We ran r²SCAN on Ti3Ta3Mn6Ge5Si (Pm) and found that its net magnetization is 0.90 μ_B/atom. When FeHf2ZrN5 (Cm) is calculated with r²SCAN, the net magnetization is 0.01 μ_B/atom.